DFT results

BEEF-vdW gives GdPt2 (Fd-3m) (remark: in its own antiferromagnetic order) a net magnetic moment of 0.00 μB per formula unit.
r²SCAN predicts that V2Cr2Al5 (Immm) (remark: doubtful; another spin order may be lower) has a magnetic moment per formula unit of 1.96 μB.